{"compound": "Tl₃SeAt", "space_group": "R3̄m", "method": "r²SCAN+rVV10", "band centre from the valence band top (filled shells, At 6p) [eV]": -1.95}